compound & symmetry & method & remark & formation energy [eV per atom] \\
\hline
Al2NiCu2 & I4/mmm & RPA@PBEsol & doubtful: it includes the strain energy of another functional's geometry & -0.37 \\
FeCoP6 & C2/m & DFT-r2SCAN & - & -0.40 \\
InAlNbSe5 & C2 & r2SCAN+rVV10 & - & -0.87 \\
Sn2STe & R-3m & r2SCAN+rVV10 & - & -0.36 \\
Ti4IrNiAl6 & Imm2 & optB88-vdW & doubtful: it includes the strain energy of another functional's geometry & -0.53 \\
TiNbSe4 & C2/m & DFT (LDA) & doubtful: it includes the strain energy of another functional's geometry & -0.80 \\
Ba4BiI5 & Immm & r2SCAN+rVV10 & - & -1.85 \\
Ag2AlSn & P4/mmm & DFT-r2SCAN & - & 0.09 \\
MoWPt10 & C2/m & PET-OMAD-S (machine-learned potential) & - & -0.23 \\
Ga5Al3Sb7As & Pm & DFT-r2SCAN & - & -0.26 \\
Ba2NiAuN & P4/mmm & DFT-r2SCAN & - & -0.64 \\
Sc5CuSe6S2 & R3m & DFT-r2SCAN & - & -1.79 \\
YNi2Ga2 & P4/nmm & DFT-r2SCAN & - & -0.60 \\
HfMoSb4 & Cm & DFT (LDA) & - & -0.27 \\
Y2Cu2Se & P-6m2 & PET-OMat-S (machine-learned potential) & - & -0.84 \\
ScCu2Si & Cmcm & DFT-r2SCAN & - & -0.47 \\
RbKZrF6 & P-31c & DFT-r2SCAN & - & -3.64 \\
MgNiFeSnSe4 & Pma2 & r2SCAN+rVV10 & - & -0.59 \\
Tl2YPaSe4 & P2/m & r2SCAN+rVV10 & - & -1.35 \\
Rb2PbS2 & Ibam & DFT-r2SCAN & - & -1.00 \\
CuAs2O6 & C2/m & r2SCAN+U & - & -1.27 \\
GeWO5 & Cc & r2SCAN+rVV10 & - & -2.07 \\
CaNi(SO4)2 & C2/m & r2SCAN+U & - & -1.99 \\
NiOF3 & C2/m & r2SCAN+rVV10 & - & -1.45 \\